{"formula": "C1 Hf2 N3 Zr2", "sg": "No. 164", "xc": "MACE-MPA-0 (machine-learned potential)", "lowest optical phonon at the zone centre (negative if imaginary) [cm⁻¹]": 92.31}